Compound, Space group, Method, Result
Fe₂CoSn, "F-43m, #216", DFT (r2SCAN), imaginary part of the interband dielectric function at 3 eV 9.6; imaginary part of the interband dielectric function at 5 eV 7.3
Ti₃Ir₄Al, "Pmma, #51", DFT (r2SCAN), imaginary part of the interband dielectric function at 0.5 eV 55; imaginary part of the interband dielectric function at 0.75 eV 31; imaginary part of the interband dielectric function at 1 eV 28; imaginary part of the interband dielectric function at 1.25 eV 24; imaginary part of the interband dielectric function at 1.5 eV 23; imaginary part of the interband dielectric function at 2 eV 24
Hf₃Se₄, "C2/m, #12", DFT (r2SCAN), imaginary part of the interband dielectric function at 0.5 eV 31; imaginary part of the interband dielectric function at 0.75 eV 29; imaginary part of the interband dielectric function at 1 eV 21; imaginary part of the interband dielectric function at 1.25 eV 18; imaginary part of the interband dielectric function at 1.5 eV 12; imaginary part of the interband dielectric function at 2 eV 4.3
MgNi₂Zn, "I4/mmm, #139", DFT (r2SCAN), imaginary part of the interband dielectric function at 0.5 eV 29; imaginary part of the interband dielectric function at 0.75 eV 28; imaginary part of the interband dielectric function at 1 eV 26; imaginary part of the interband dielectric function at 1.25 eV 23; imaginary part of the interband dielectric function at 1.5 eV 20; imaginary part of the interband dielectric function at 2 eV 13